First-principles data

* Ti$_{2}$AlC(0001) (P6$_{3}$/mmc)/BaHCl(001) (P4/nmm): r²SCAN+rVV10 with HSE06 band edges (remark: this method failed a lab check: a barrier's change between two metals on one substrate) barrier height Φ$_{Bn}$ 0.57 eV, barrier height Φ$_{Bp}$ 3.87 eV
* strontium tantalum vanadium oxide Sr$_{4}$Ta$_{3}$VO$_{12}$ [Im$\bar{3}$m]: DFT-r2SCAN lowest plasma energy ħω_p over all polarisations 2.37 eV, second-largest principal plasma energy ħω_p as a fraction of the largest 1, flat-surface solar absorptance 65 %, luminous transmittance in daylight (200 nm film) 9 %, −Re(ε)/Im(ε) at a wavelength of 555 nm 0.00, optical reflectivity at a wavelength of 555 nm 8 %
* palladium arsenide Pd$_{4}$As [P$\bar{4}$2$_{1}$c]: DFT-r2SCAN E$_{form}$ -0.30 eV atom⁻¹
* rhombohedral B4C [R-3m]: RPBE static k value 9.2 [measured: static permittivity = 10 (rhombohedral)]
* Fr2OsO3 [P63/mmc]: DFT-HSE06 computed smallest direct band-gap energy E$_{g}$,dir 3.20 eV
* barium cerium nickel sulfide BaCeNiS$_{3}$ [Cmcm]: DFT-r2SCAN hole effective density of states (Nv) at 300 K 5.1e+19 cm^-3, valence-band separation E$_{v1}$ − E$_{v2}$ within the VBM spin channel 0.02 eV, splitting between the highest spin-up and highest spin-down valence states 0.34 eV
* Mg$_{6}$O$_{2}$SiSn [P4/mmm]: LAK (remark: doubtful: it includes the strain energy of another functional's geometry) E$_{form}$ -1.05 eV atom⁻¹
* Ta$_{2}$Co$_{3}$Cu intermetallic [R$\bar{3}$m]: HSEsol (remark: doubtful: the cells may be in different spin or electronic states, so their differences needn't come from the stated change) N(E) within ~0.2 eV of E$_{F}$ 0.351 states/eV per atom
* lanthanum aluminum germanide [P$\bar{6}$m2]: DFT-r2SCAN mean atoms-in-molecules (AIM) charge on La 1.34 e, mean atoms-in-molecules (AIM) charge on Al 0.94 e, mean atoms-in-molecules (AIM) charge on Ge -2.28 e
* V$_{3}$Al intermetallic [Pm$\bar{3}$n], [110] axis strained uniaxially by +0.75%: DFT-HSE06 (remark: doubtful) total energy per atom referenced to zero strain -5.565 meV atom⁻¹, uniaxial stress (tension positive) 0.914 GPa
* amorphous Si87Al13 oxynitride with 6% N: r²SCAN+rVV10 (remark: a learned potential made the glass) phonon heat capacity C$_{v}$(500 K) in the harmonic approximation 0.974 kJ/(kg K), phonon heat capacity C$_{v}$(600 K) in the harmonic approximation 1.04 kJ/(kg K)
* Mo2GaC [P-6m2]: DFT-HSE06 E$_{form}$ -0.07 eV atom⁻¹
* tricopper silicide [Imm2]: DFT-r2SCAN Im ε$_{inter}$ at ħω = 3 eV 13, Im ε$_{inter}$ at ħω = 5 eV 7.7
* C$_{12}$H$_{13}$NO$_{3}$ [P2$_{1}$]: r²SCAN+rVV10 mean atoms-in-molecules (AIM) charge on C 0.31 e, mean atoms-in-molecules (AIM) charge on H 0.09 e, mean atoms-in-molecules (AIM) charge on O -1.21 e, mean atoms-in-molecules (AIM) charge on N -1.31 e
* RbBPh4 [I$\bar{4}$2m]: r²SCAN+rVV10 and r²SCAN max. longitudinal piezo coefficient e 0.03 C/m2, hydrostatic piezoelectric strain coefficient (magnitude) 0.0 pC/N, max. thickness-mode k² 0.2 %, maximum e$_{31}$,f 0.05 C/m2, maximum piezoelectric energy-harvesting figure of merit (FOM) 0.09 GPa
* stannous monofluorophosphate [P2$_{1}$/c], substitutional N on the O site, Wyckoff 4e, fractional coordinates (0.31, 0.19, 0.54), defect formation energy minimized over allowed chemical potentials: r²SCAN+rVV10 with HSE06 band edges formation energy at the VBM for charge state +1 1.49 eV, formation energy at the VBM for charge state 0 2.19 eV, formation energy at the VBM for charge state -1 3.18 eV
* NiCu$_{3}$ intermetallic [P4/mmm], (110) surface plane, thickness t = 3.5 Å: DFT-r2SCAN γ$_{surf}$ 1.94 J m-2
* rubidium indium arsenide RbInAs [C2/m]: r²SCAN+rVV10 valence-band separation E$_{v1}$ − E$_{v2}$ 0.51 eV
* Ti3TaO8 [P2]: DFT-r2SCAN ΔE$_{hull}$ 7 meV atom⁻¹, energy of cohesion 6.97 eV atom⁻¹, density ρ 5.87 g/cm^3, SOC-corrected formation energy -3.237 eV atom⁻¹
* ThIr$_{2}$Zn$_{2}$ intermetallic [P4/mmm]: DFT-r2SCAN electric field gradient (EFG) V$_{zz}$ at thorium nuclei 40.3 ×10²¹ V/m², EFG asymmetry parameter η at the Th site 0.00, magnitude of the Th quadrupole coupling constant 3028 MHz, maximum thorium nuclear quadrupole resonance (NQR) frequency 908 MHz, electric field gradient (EFG) V$_{zz}$ at zinc nuclei 11.1 ×10²¹ V/m², EFG asymmetry parameter η at the Zn site 0.41
* TiCo$_{2}$Ni intermetallic [P4/mmm]: DFT-HSE06 (remark: doubtful) computed electronic band gap 0.00 eV
* AsO$_{3}$Y [R3m]: LAK (remark: doubtful) directional harmonic mean hole mass ⟨1/m$_{h}$*⟩⁻¹ 2.915 m_e
* calcium yttrium oxide CaY$_{4}$O$_{6}$ [Cmcm], (130) surface plane: DFT-r2SCAN r2SCAN molecular adsorption energy of CH$_{4}$ -0.20 eV
* MgPtIn$_{4}$ intermetallic [I4/mcm]: DFT-r2SCAN (remark: metallic, and in good metals electrons carry most of the heat) bulk modulus divided by modulus of rigidity 2.51, v$_{l}$ 3.60 km s⁻¹, shear wave velocity 1.84 km s⁻¹, mean sound speed 2.06 km s⁻¹, θ$_{D}$ 218 K, lower limit of lattice thermal conductivity 0.51 W m⁻¹ K⁻¹